First-principles data

r2SCAN+rVV10 gives monoclinic La2Na3NpSe6 (C2/m) a hole effective mass along the b axis of 5.7 m_e and an a-axis hole mass mh,a of 12 m_e.
r²SCAN predicts that Y3Zn2 (P4/mbm) has an absorption cross section per unit volume of a small sphere in water from 400 to 700 nm of 33 μm²/μm³ and an absorption cross section per unit volume of a small sphere in water from 700 to 1350 nm of 5.9 μm²/μm³.
r2SCAN+rVV10 predicts that Sc3Sb2Te (Immm) has a Sc 3d PDOS per atom integrated over occupied states of 1.9, a scandium 3d band centre (filled states only, Fermi level at zero) of -2.79 eV, a Sb 5s PDOS per atom integrated over occupied states of 1.6, an antimony 5s band centre (filled states only, Fermi level at zero) of -9.96 eV, a Sb 5p PDOS per atom integrated over occupied states of 4.0 and an antimony 5p band centre (filled states only, Fermi level at zero) of -3.05 eV.
HSE predicts that a C_O-Ga_i pair in β-Ga2O3 (remark: C_O–Ga_i(+6) may not be converged) has a binding energy Eb ((C_O-Ga_i)^{6+} formed from C_O^{3+} + Ga_i^{3+}, isolated defects minus complex) of -1.57 eV.
r2SCAN with HSE06 band edges gives the point defect Si_Ga in rhombohedral F3Ga (at the chemical potential limit most favorable to the defect) (remark: further charges may be stable) an energy of formation for net charge +1 with the electron chemical potential at the VBM of -5.41 eV and an energy of formation for net charge 0 with the electron chemical potential at the VBM of 1.61 eV.
r2SCAN+rVV10 gives C14H14O4 (P21) a ⟨V_Bader⟩(C) of 8.8 Å³, a ⟨V_Bader⟩(H) of 6.3 Å³ and a ⟨V_Bader⟩(O) of 15.8 Å³.
rVV10 predicts that orthorhombic GaInO3 (Cmc2_1) (+1.5% [100] uniaxial strain) (remark: without LO-TO splitting) has an ω_max(Γ) of 660 cm^-1.
r2SCAN+rVV10 gives monoclinic CoGa2PtTe6 (P2_1/m) a D_calc of 7.06 g/cm³, a ΔE vs. competing phases of 21 meV atom⁻¹, a cohesive energy per atom of 3.56 eV/atom and a DOS at EF of 0.17 per eV per atom.
GGA-PBEsol predicts that trigonal CdCsLiS2 (P3m1) has a polarization-averaged long-wavelength refractive index of 2.204.
MS-PBEl gives trigonal Ag2LaSi2Sr (P-3m1) a DOS near EF (about ±0.2 eV) of 0.366 states/eV per atom.
r2SCAN+U and HSE06 predicts that tetragonal MoO4Sn (I4_1md) has a highest longitudinal piezoelectric constant e of 0.38 C/m², a highest longitudinal piezoelectric charge constant d of 2.3 pC/N, a largest piezoelectric shear constant d of 5.8 pC/N, a hydrostatic charge coefficient dh (absolute value) of 0.2 pC/N, a maximum g33 over all directions of 14.6 mV m/N and a largest electromechanical coupling k_t² of 0.3 %.
r²SCAN gives RbHfF5 (Cmce) a convex hull distance ΔE_hull of 0.0 meV atom⁻¹, a cohesive energy per atom of 5.50 eV/atom, a D_calc of 5.71 g/cm³ and a spin-orbit-corrected formation energy per atom of -3.856 eV/atom.